First-principles data

Cu₃Mg₃(AsO₄)₄ (P2₁/c, monoclinic) by r²SCAN+U => other spins edge below the valence band top 0.09 eV, other spins edge above the conduction band bottom 0.13 eV
MgScPt₂Ga₂ (P3̄m1, trigonal) by r2SCAN => density 9.948 g/cm³, mean distance to the nearest neighbour 2.656 Å, lattice constant a 4.365 Å, lattice constant c 6.060 Å, mean distance from the Mg site to its 14 nearest neighbours 2.933 Å
BeGeAs2 (I-42d) by HSE06 => calculated least direct gap 1.71 eV
BaNiIrCu (R3m, rhombohedral) by r2SCAN => mean Bader charge (Ba) 1.27 e, mean Bader charge (Ni) -0.17 e, mean Bader charge (Ir) -0.98 e, mean Bader charge (Cu) -0.12 e